Simulation summary

Crystal, Symmetry, Method, Result
ScAgTe₂, P-3m1, r²SCAN+rVV10, unit-cell volume 104.0 Å³; number of atoms in the cell 4
SnAgBa, P4/nmm, r²SCAN+SOC, unit-cell volume (Z = 2) 190.4 Å³; volume per atom 31.73 Å³